We ran r2SCAN + SOC on electron carriers in monoclinic SnGeO3 [P21/c, #14] and found that its highest power factor over relaxation time (300 K) is 3.4 ×10¹⁰ W/(m K² s), its highest power factor over relaxation time (600 K) is 9.5 ×10¹⁰ W/(m K² s) and its highest power factor over relaxation time (900 K) is 18 ×10¹⁰ W/(m K² s). We ran r2SCAN + SOC on holes in Ag2MgGeSe4 [I-4] (remark: The undoped crystal's own electrons and holes change the coefficient by 10 μV/K or more up to 10¹⁸ per cm³ at 900 K, and the second set's often at heavier doping and lower temperature too. Those values hang on the gap, and on giving electrons and holes the same relaxation time. r2SCAN usually makes a gap too narrow. HSE06 gives these bands a gap of 1.54 eV) and found that its highest power factor over relaxation time (300 K) is 15 ×10¹⁰ W/(m K² s), its highest power factor over relaxation time (600 K) is 32 ×10¹⁰ W/(m K² s) and its highest power factor over relaxation time (900 K) is 42 ×10¹⁰ W/(m K² s). We ran HSE06 + SOC on hole-type charge carriers in trigonal BiScTeO6 [P-31c, #163] and found that its highest power factor over relaxation time (600 K) is 24 ×10¹⁰ W/(m K² s) and its highest power factor over relaxation time (900 K) is 37 ×10¹⁰ W/(m K² s). When electrons in YWB4 [Pbam] is calculated with r2SCAN + SOC (remark: The undoped crystal's own electrons and holes change the coefficient by 10 μV/K or more up to 10¹⁸ per cm³ at 300 K, up to 10¹⁹ at 600 K and up to 10²⁰ at 900 K, and the second set's often at heavier doping and lower temperature too. Those values hang on the gap, and on giving electrons and holes the same relaxation time. r2SCAN usually makes a gap too narrow. HSE06 gives these bands a gap of 0.44 eV), the highest power factor over relaxation time (300 K) is 26 ×10¹⁰ W/(m K² s), the highest power factor over relaxation time (600 K) is 58 ×10¹⁰ W/(m K² s) and the highest power factor over relaxation time (900 K) is 78 ×10¹⁰ W/(m K² s). When hole-type charge carriers in monoclinic CaZn(SO4)2 [C2/m, #12] is calculated with r2SCAN + SOC, the highest power factor over relaxation time (300 K) is 11 ×10¹⁰ W/(m K² s), the highest power factor over relaxation time (600 K) is 28 ×10¹⁰ W/(m K² s) and the highest power factor over relaxation time (900 K) is 34 ×10¹⁰ W/(m K² s). When electrons in ZnAs2O4 [P21/c] is calculated with HSE06 + SOC, the highest power factor over relaxation time (300 K) is 13 ×10¹⁰ W/(m K² s), the highest power factor over relaxation time (600 K) is 29 ×10¹⁰ W/(m K² s) and the highest power factor over relaxation time (900 K) is 48 ×10¹⁰ W/(m K² s). We ran r2SCAN + SOC on electrons in Cu2SnS3 [Cc] (remark: The undoped crystal's own electrons and holes change the coefficient by 10 μV/K or more up to 10¹⁸ per cm³ at 300 K, up to 10¹⁹ at 600 K and up to 10²⁰ at 900 K, and the second set's often at heavier doping and lower temperature too. Those values hang on the gap, and on giving electrons and holes the same relaxation time. r2SCAN usually makes a gap too narrow. HSE06 gives these bands a gap of 0.57 eV) and found that its highest power factor over relaxation time (300 K) is 6.2 ×10¹⁰ W/(m K² s), its highest power factor over relaxation time (600 K) is 17 ×10¹⁰ W/(m K² s) and its highest power factor over relaxation time (900 K) is 27 ×10¹⁰ W/(m K² s). We ran HSE06 + SOC on holes in YBi3V4O16 [C222] and found that its highest power factor over relaxation time (300 K) is 13 ×10¹⁰ W/(m K² s), its highest power factor over relaxation time (600 K) is 21 ×10¹⁰ W/(m K² s) and its highest power factor over relaxation time (900 K) is 26 ×10¹⁰ W/(m K² s). We ran HSE06 + SOC on electron carriers in trigonal BaHfV2O8 [P-3m1, #164] and found that its highest power factor over relaxation time (with a coefficient of at least 100 microvolt per K, 300 K) is 8.0 ×10¹⁰ W/(m K² s). When electrons in Cu2ZnSnSe2S2 [Fmm2] is calculated with HSE06 + SOC, the highest power factor over relaxation time (with a coefficient of at least 100 microvolt per K, 300 K) is 1.4 ×10¹⁰ W/(m K² s), the highest power factor over relaxation time (with a coefficient of at least 100 microvolt per K, 600 K) is 4.3 ×10¹⁰ W/(m K² s) and the highest power factor over relaxation time (with a coefficient of at least 100 microvolt per K, 900 K) is 21 ×10¹⁰ W/(m K² s). When holes in CuBS2 [P21] is calculated with r2SCAN + SOC (remark: The undoped crystal's own electrons and holes change the coefficient by 10 μV/K or more up to 10¹⁸ per cm³ at 900 K, and the second set's often at heavier doping and lower temperature too. Those values hang on the gap, and on giving electrons and holes the same relaxation time. r2SCAN usually makes a gap too narrow. HSE06 gives these bands a gap of 1.96 eV), the highest power factor over relaxation time (300 K) is 19 ×10¹⁰ W/(m K² s), the highest power factor over relaxation time (600 K) is 40 ×10¹⁰ W/(m K² s) and the highest power factor over relaxation time (900 K) is 55 ×10¹⁰ W/(m K² s). We ran r2SCAN + SOC on electron carriers in monoclinic Sr3MoO6 [C2/m, #12] and found that its highest power factor over relaxation time (with a coefficient of at least 100 microvolt per K, 300 K) is 13 ×10¹⁰ W/(m K² s). We ran r2SCAN + SOC on electron carriers in hexagonal barium zinc orthosilicate [P63, #173] and found that its highest power factor over relaxation time (300 K) is 2.8 ×10¹⁰ W/(m K² s), its highest power factor over relaxation time (600 K) is 8.8 ×10¹⁰ W/(m K² s) and its highest power factor over relaxation time (900 K) is 16 ×10¹⁰ W/(m K² s). We ran HSE06 + SOC on holes in BaMg4Ge3 [P4/mmm] and found that its highest power factor over relaxation time (300 K) is 16 ×10¹⁰ W/(m K² s), its highest power factor over relaxation time (600 K) is 50 ×10¹⁰ W/(m K² s) and its highest power factor over relaxation time (900 K) is 74 ×10¹⁰ W/(m K² s). When electron carriers in tetragonal Cu2AuAsSe4 [I-42m, #121] is calculated with r2SCAN + SOC (remark: The undoped crystal's own electrons and holes change the coefficient by 10 μV/K or more up to 10²⁰ per cm³ at 300 K, up to 10²¹ at 600 K and up to 10²¹ at 900 K, and the second set's often at heavier doping and lower temperature too. Those values, of which some even have their sign reversed, hang on the overlap, and on giving electrons and holes the same relaxation time. r2SCAN can close a real gap), the highest power factor over relaxation time (300 K) is 2.3 ×10¹⁰ W/(m K² s), the highest power factor over relaxation time (600 K) is 3.9 ×10¹⁰ W/(m K² s) and the highest power factor over relaxation time (900 K) is 1.4 ×10¹⁰ W/(m K² s). When electron carriers in orthorhombic silicon diselenide is calculated with HSE06 + SOC, the highest power factor over relaxation time (300 K) is 3.9 ×10¹⁰ W/(m K² s), the highest power factor over relaxation time (600 K) is 11 ×10¹⁰ W/(m K² s) and the highest power factor over relaxation time (900 K) is 23 ×10¹⁰ W/(m K² s).